First-principles data

* AgAuZn4 [F-43m, no. 216]: DFT-r2SCAN bare plasma frequency ωpl 6.05 eV, RMS Fermi velocity 11.5 ×10⁵ m/s, interconnect figure of merit ρλ 15.8 ×10⁻¹⁶ Ω m²
* layered LiVO2 [R-3m, no. 166]: revPBE+D3 local spin moment on V 1.18 Bohr magnetons
* rhombohedral gadolinium chromium borate: r2SCAN+U magnetisation μ0M 0.95 T
* Ba3Zn2Sb4 [C2/m]: r2SCAN+rVV10 average volume of barium atoms by Bader partitioning 28.8 Å^3, average volume of zinc atoms by Bader partitioning 18.9 Å^3, average volume of antimony atoms by Bader partitioning 40.5 Å^3
* YGeAsO6 [P312], (11-22) surface: DFT-r2SCAN specific surface energy 1.25 J m-2
* CuS2F [C222_1, no. 20]: r2SCAN+rVV10 D(EF) 0.12 per eV per atom
* rock-salt CdS [Fm-3m]: DFT-r2SCAN binding energy Eb of the Frohlich hole polaron 54 meV, electron Fröhlich polaron binding energy 31 meV
* Li3Ag2Ge3 [Pn-3m, no. 224], hole carriers: HSE06+SOC thermoelectric power at 600 K and a carrier density of 1e+18 cm⁻³ -18 uV/K, thermoelectric power at 600 K and a carrier density of 1e+19 cm⁻³ -17 uV/K, thermoelectric power at 600 K and a carrier density of 1e+20 cm⁻³ -15 uV/K, thermoelectric power at 600 K and a carrier density of 1e+21 cm⁻³ 15 uV/K